DFT results

optB88-vdW gives FeMnB2 (Pmc21) a total magnetic moment of 3.12 μB/formula unit.